Calculated properties

* InGaS₃ in Cmc2₁: BEEF-vdW volume of the unit cell (20 atoms) 483.6 Å³, volume per atom 24.18 Å³